{"formula": "orthorhombic LaNi12B6", "sg": "Cmc2_1, no. 36", "xc": "vdW-DF3-opt2", "M_tot [μB per formula unit]": 0.00}
{"formula": "MoNi", "sg": "P4/mmm", "xc": "PBE", "net magnetic moment [μB/formula unit]": 0.08}
{"formula": "SrIrRhO6", "sg": "P-31m", "xc": "PBEsol", "remark": "another spin order may be lower", "M_tot [μB per formula unit]": 0.70}
{"formula": "tetragonal Al8Si", "sg": "I4/mmm, no. 139", "xc": "r2SCAN", "magnetic moment [μB per formula unit]": 0.00}
{"formula": "Mn2O(AsO4)", "sg": "C2/c", "xc": "r²SCAN+U", "remark": "the magnetic order is undecided", "magnetic moment [μB per formula unit]": 1.00}
{"formula": "orthorhombic Mo2NiRu", "sg": "Pmmn, no. 59", "xc": "r2SCAN", "total magnetic moment per formula unit [μB]": 0.00}
{"formula": "BaBi4Ti2Sn2O15", "sg": "Cmc21", "xc": "r2SCAN", "magnetic moment [μB/formula unit]": 0.00}
{"formula": "CoF3", "sg": "I4/mcm", "xc": "r²SCAN+U", "M_tot [μB per formula unit]": 0.00}
{"formula": "orthorhombic Cu2O", "sg": "Ima2, no. 46", "xc": "r²SCAN+U+rVV10", "magnetic moment per formula unit [μB]": 0.00}
{"formula": "orthorhombic Au2TiSi", "sg": "Pmmn, no. 59", "xc": "r2SCAN", "total spin moment [μB per formula unit]": 0.00}
{"formula": "tetragonal Pd5Zn2In2", "sg": "P4/mmm, no. 123", "xc": "r2SCAN", "magnetic moment per formula unit [μB]": 0.00}
{"formula": "tetragonal CsAuO", "sg": "I4/mmm, no. 139", "xc": "r²SCAN+rVV10", "net moment [μB/formula unit]": 0.00}
{"formula": "orthorhombic CsCdAmTe3", "sg": "Cmcm, no. 63", "xc": "r²SCAN+rVV10", "total magnetic moment [μB/formula unit]": 6.0}
{"formula": "rhombohedral ScHf2Fe9", "sg": "R-3m, no. 166", "xc": "OFR2", "total spin moment [μB/formula unit]": 14.67}
{"formula": "monoclinic Mg5MnS6", "sg": "C2/m, no. 12", "xc": "revTPSS", "remark": "other calculations of this phase find no net moment", "magnetic moment [μB per formula unit]": 5.00}
{"formula": "rhombohedral KRhF6", "sg": "R-3, no. 148", "xc": "BLYP", "remark": "other calculations of this phase find no net moment", "total magnetic moment [μB/formula unit]": 2.0}
{"formula": "trigonal Ni9GaGe2", "sg": "P-3m1, no. 164", "xc": "LDA", "net moment per formula unit [μB]": 0.00}
{"formula": "triclinic BiMo2O7", "sg": "P-1, no. 2", "xc": "r²SCAN+rVV10", "magnetic moment [μB per formula unit]": 0.00}
{"formula": "tetragonal LiCrBr4", "sg": "I-4, no. 82", "xc": "AM05", "magnetic moment [μB/formula unit]": 0.00}
{"formula": "rhombohedral Sc2CuZn3", "sg": "R-3m, no. 166", "xc": "r2SCAN", "magnetic moment [μB per formula unit]": 0.00}
{"formula": "tetragonal Cs5I4Br", "sg": "P4/m, no. 83", "xc": "r²SCAN+rVV10", "net moment [μB/formula unit]": 0.00}
{"formula": "Sc3PbC", "sg": "Pm-3m", "xc": "r2SCAN", "net moment [μB/formula unit]": 0.00}
{"formula": "trigonal FeGa2F9", "sg": "P-3m1, no. 164", "xc": "r²SCAN+U", "remark": "the magnetic order is undecided", "magnetic moment per formula unit [μB]": 0.00}
{"formula": "hexagonal InNbN2", "sg": "P6_3/mmc, no. 194", "xc": "HSEsol", "magnetic moment [μB per formula unit]": 0.00}
{"formula": "Ti2Ir2Co2ZnGa", "sg": "P-4m2", "xc": "r²SCAN+rVV10", "remark": "other calculations of this phase find no net moment", "magnetic moment [μB per formula unit]": 1.17}
{"formula": "hexagonal Co6BP2", "sg": "P-62m, no. 189", "xc": "r2SCAN", "magnetic moment [μB per formula unit]": 5.46}
{"formula": "monoclinic Y2Sc4Si6O21", "sg": "C2/m, no. 12", "xc": "r2SCAN", "magnetic moment [μB/formula unit]": 0.00}
{"formula": "tetragonal MgMnCu2S4", "sg": "I-42m, no. 121", "xc": "LDA", "magnetic moment per formula unit [μB]": 3.00}
{"formula": "LaLuAl2O6", "sg": "Pmn21", "xc": "r2SCAN", "total magnetic moment per formula unit [μB]": 0.00}
{"formula": "L10-ordered MnGa", "xc": "r²SCAN+rVV10", "remark": "not the ground state; doubtful: it relaxed to a cell whose proportions differ from the given one's by over 8%", "magnetic moment [μB/formula unit]": 0.00}
{"formula": "orthorhombic BaLaSbO5", "sg": "Pnma, no. 62", "xc": "r2SCAN", "total magnetic moment [μB/formula unit]": 0.00}
{"formula": "rhombohedral RbFe(SeO3)(SeO4)", "sg": "R-3m, no. 166", "xc": "r²SCAN+U", "magnetic moment [μB per formula unit]": 0.00}